First-principles data

1. Sr2ZrIrO6 (C2/m): r2SCAN+D3(BJ) unit cell volume (Z = 2) 258.9 Å³